r2SCAN meta-GGA gives NaNiCo2O6 [C2/m] (remark: the magnetic order is undecided) a magnetic moment of 0.10 μB/atom.

r2SCAN meta-GGA gives hexagonal AlBe2 [P63/mmc] a density of 2.41 g/cm³, a cohesive energy of 3.67 eV/atom and a states at Fermi level of 0.31 per eV per atom.

r2SCAN meta-GGA predicts that ScPtCu [Pmma] has a formation energy of -0.83 eV/atom.

DFT (PBEsol) gives anti-CdI2-type dititanium oxide a resistivity at 300 K of 23.2 μΩ cm.

r²SCAN+U gives tetragonal VNbLiF6 [P42nm] a computed least direct gap of 0.84 eV.

DFT (PBEsol) gives Zr2TiN [P63/mmc] a volume of 16.3 Å³/atom.

DFT (PBEsol) predicts that ZrHfC [R3m] has a bulk modulus of 137 GPa.

the study of a defect in HSE06 (on r²SCAN+rVV10's structures) gives F at the O position in orthorhombic SiOS [P212121] a donor level below the conduction-band bottom, by HSE06 of 2.58 eV, a defect's acceptor level by HSE06, above the valence-band top of 3.03 eV and a defect's deepest level by HSE06, from the nearer band edge of 2.58 eV.

MACE-MPA-0 (machine-learned potential) predicts that hexagonal SrSi2 (strontium disilicide) [P6/mmm] has a lowest optical phonon at the zone centre (negative if imaginary) of -88.47 cm⁻¹.

r2SCAN meta-GGA predicts that tetragonal CuWTa7Hf [P4/nmm] has a density of 16.04 g/cm³, a cohesive energy of 7.43 eV/atom and a states at Fermi level of 1.03 per eV per atom.

r2SCAN meta-GGA predicts that orthorhombic Mg2Si (magnesium silicide) [Pnma] has a magnetic moment of 0.00 μB/atom.

DFT (PBE) gives tetragonal Pt3SrAs [P4mm] a density of 12.52 g/cm³, an energy above competing phases of 6 meV/atom, a cohesive energy of 4.94 eV/atom and a states at Fermi level of 0.67 per eV per atom.

HSE06 hybrid DFT gives LiMnF4 [P21/c] a narrowing of the HSE06 gap on aligning the spins of 0.15 eV and a HSE06 gap with parallel spins of 3.73 eV.

r²SCAN+U gives rhombohedral CrAlLa2O6 [R-3] a magnetic moment of 0.00 μB/atom.

HSE06 hybrid DFT predicts that monoclinic ThBi2SbO4F5 [P21/m] has a computed band gap of 4.28 eV.

PET-OMat-S (machine-learned potential) gives tetragonal HgMgS2 [P-4m2] (-2% biaxial strain parallel to (001)) a mean lattice thermal conductivity at 300 K of 2.530 W/(m K), a lattice thermal conductivity across the c axis at 300 K of 3.136 W/(m K), a lattice thermal conductivity along the c axis at 300 K of 1.319 W/(m K) and a mean lattice thermal conductivity at 300 K with a single isotope of each element of 2.562 W/(m K).